Calculations on a (101)-oriented YScO₃ surface (Ibca) (terminated by YO₂ over O, from the bulk band edges) with DFT-r2SCAN yield a surface electron affinity (EA) of 0.89 eV.
With DFT-r2SCAN, we obtain for Ba2Sr2La2Cu6O13 (Fmm2) a separation of the two highest valence bands in the VBM spin channel of 0.07 eV.
Calculations on an O_As-Vac_As pair in zincblende AlAs with DFT-r2SCAN (remark: the host may rearrange around O_As–v_As(0); the host may rearrange around O_As–v_As(-1); O_As–v_As can rearrange into a lower defect) yield a (-1/0) acceptor level above the valence band of 1.27 eV.
Calculations on Rb₃Ce₂YTe₆ (C2/m) (T = 300 K) with r²SCAN+rVV10 yield a cubic force at classical thermal amplitudes (% of harmonic) of 21, a four-phonon percentage of the total scattering rate of heat-carrying phonons of 10 and a percentage of κ_lat carried by phonon coherences of 8.
Calculations on F_Se in Nb₂Se₉ (P1̄) (2i site at (0.23, 0.43, 0.09), under the growth conditions most favorable for the defect) with r²SCAN+rVV10 with HSE06 band edges (remark: further charges may be stable) yield a defect formation energy of the 0 charge state for EF at the valence band edge of 0.77 eV and a defect formation energy of the -1 charge state for EF at the valence band edge of 1.37 eV.
With r²SCAN+rVV10, we obtain for CuHg₂GaSe₄ (I4̄2m) an interband part of Im ε(ω) at a photon energy of 0.5 eV of 3.6, an interband part of Im ε(ω) at a photon energy of 0.75 eV of 3.2, an interband part of Im ε(ω) at a photon energy of 1 eV of 3.2, an interband part of Im ε(ω) at a photon energy of 1.25 eV of 3.3, an interband part of Im ε(ω) at a photon energy of 1.5 eV of 3.8 and an interband part of Im ε(ω) at a photon energy of 2 eV of 9.2.
Calculations on CdTe3 (C2/c) (temperature: 300) with Boltzmann equation in r²SCAN+rVV10 yield a direction-averaged lattice contribution to the thermal conductivity at 300 K from Boltzmann transport theory at the r2SCAN level of 0.47 W/(m K), a smallest eigenvalue of the κL tensor at 300 K (r2SCAN-BTE) of 0.45 W/(m K), a lattice thermal conductivity anisotropy ratio κ_max/κ_min at 300 K (BTE, r2SCAN) of 1.10, an average frequency-normalised phonon linewidth at 300 K (Boltzmann transport, r2SCAN) of 3.98 % and a relative coherence contribution to the lattice thermal conductivity at 300 K (BTE, r2SCAN) of 32.41 %.
With DFT-r2SCAN, we obtain for BaSrCuO₃ (C2/m) (remark: without LO-TO splitting) a highest-frequency Γ mode without LO–TO splitting of 476 1/cm.
Calculations on Si_O in glassy O₆₆.₆₇Si₃₃.₃₃ (site-averaged) with DFT-HSE06 (remark: this method missed its lab check; a learned potential made the glass; HSE06 spreads holes too much in silica; often inside a band) yield an ε_vert(0→-1) − E_VBM of 7.66 eV, a vertical trap depth below the conduction band edge for q = 0 → -1 of -0.16 eV, an ε_vert(-1→-2) − E_VBM of 8.42 eV and a vertical trap depth below the conduction band edge for q = -1 → -2 of -0.93 eV.
With DFT-r2SCAN, we obtain for FeIr2Rh (I-4m2) (at 6 GPa) a min. optical phonon freq. at Γ (imag. as negative) of 138.7 1/cm.
With DFT-HSE06, we obtain for the (110) surface of RuCo2Al3 (P4/mmm) (6.1 Å film) a calculated band gap of 0.00 eV.
Calculations on R-3m YOF(0001) on monolayer GaSe with r²SCAN+rVV10 (remark: this method missed its lab check) yield a clamped-ion relative permittivity of the film in the thickness direction of 3.11.